Simulation summary

Pr2GeP in P21/c | HSE | unit cell volume (Z = 4): 450.1 Å³
TiW3CN3 in P-6m2 | SCAN | unit cell volume: 80.04 Å³ | number of formula units Z: 1 | volume per atom: 10.01 Å³
B₃Al₅As₃Sb₅ in #160 | GGA-PBEsol | unit cell volume (hexagonal axes): 1087 Å³ | number of formula units Z: 3
Cd₂Hg₂STe₃ in #160 | Stillinger-Weber (force field) | unit cell volume (hexagonal axes): 753.4 Å³ | number of formula units Z: 3 | volume per atom: 31.39 Å³
Ti3InAl2 in P4/mmm | r²SCAN | unit cell volume: 102.0 Å³ | number of atoms in the cell: 6 | volume per atom: 17.00 Å³
ZrPtZn₂ in #216 | vdW-DF3-opt1 | unit cell volume (Z = 4): 254.8 Å³
ordered CdS₀.₅Se₀.₅ in #166 | rev-vdW-DF2 | unit cell volume (hexagonal axes, 24 atoms): 534.2 Å³ | volume per atom: 22.26 Å³
ScIr₃ in #139 | r²SCAN | unit cell volume (16 atoms): 241.1 Å³
WSiO₄ in #109 | GGA-PBEsol | unit cell volume (Z = 4): 226.4 Å³
Sr₂NiO₄ in #139 | r2SCAN+U | unit cell volume: 180.5 Å³ | number of formula units Z: 2
TiPtSi₂ in #47 | GGA-PBEsol | unit cell volume (Z = 1): 55.95 Å³
ZnNbVO₆ in #8 | PET-OMat-S (machine-learned potential) | unit cell volume (Z = 2): 220.6 Å³ | volume per atom: 12.25 Å³